{"compound": "Sc3Fe2Si3", "space_group": "Cmcm, No. 63", "method": "r²SCAN", "total magnetic moment per formula unit [μB]": 0.00}
{"compound": "Mg2N", "space_group": "P6_3mc, No. 186", "method": "r²SCAN+rVV10", "total magnetic moment per formula unit [μB]": 0.00}
{"compound": "Li8Pb2Mn2O11", "space_group": "P1, No. 1", "method": "r²SCAN+U", "total magnetic moment per formula unit [μB]": 0.00}
{"compound": "MnO2", "space_group": "Pmmn, No. 59", "method": "GGA-PBE", "total magnetic moment per formula unit [μB]": 0.00}
{"compound": "TiMoPt3Co3", "space_group": "P-4m2, No. 115", "method": "revTPSS", "remark": "another spin order may be lower", "total magnetic moment per formula unit [μB]": 1.50}
{"compound": "Ti3GeO8", "space_group": "P-4m2, No. 115", "method": "r²SCAN", "total magnetic moment per formula unit [μB]": 0.00}
{"compound": "inverse Heusler Mn2CoSi", "space_group": "F-43m, No. 216", "method": "HSE", "total magnetic moment per formula unit [μB]": 9.0}
{"compound": "Sr2Cu(PO4)2", "space_group": "C2/m, No. 12", "method": "r²SCAN+U", "total magnetic moment per formula unit [μB]": 0.00}
{"compound": "BaMgMnN2", "space_group": "P4/nmm, No. 129", "method": "r²SCAN", "total magnetic moment per formula unit [μB]": 0.00}
{"compound": "ScIr2Ga2", "space_group": "P4/mbm, No. 127", "method": "r²SCAN", "total magnetic moment per formula unit [μB]": 0.27}
{"compound": "SrGaSiH", "space_group": "P-3m1, No. 164", "method": "r²SCAN+D3", "total magnetic moment per formula unit [μB]": 0.00}
{"compound": "YCoSi2", "space_group": "R-3m, No. 166", "method": "r²SCAN", "total magnetic moment per formula unit [μB]": 0.00}